When Os(0001) on LiCl(110) (rock salt structure) is calculated with r2SCAN+rVV10, the interlayer distance at the interface is 2.60 Å.